{"compound": "InGa7As8", "space_group": "F-43m, no. 216", "method": "r²SCAN", "bulk modulus [GPa]": 70}
{"compound": "ZrB2 on top of AlN(10-10)", "method": "r2SCAN with HSE06 band edges", "remark": "this method failed its lab check", "electron barrier [eV]": 2.18, "hole barrier [eV]": 3.43}
{"compound": "TiFeGe2", "space_group": "Pbam", "method": "r²SCAN", "shear modulus [GPa]": 78.8, "Young's modulus [GPa]": 198, "Poisson ratio": 0.25, "density [g/cm³]": 7.18, "hydrostatic bulk modulus [GPa]": 133, "universal anisotropy index": 0.03}
{"compound": "Ba2MgTaO6", "space_group": "Fm-3m, no. 225", "method": "r2SCAN+rVV10", "shear modulus [GPa]": 70, "Young's modulus [GPa]": 179}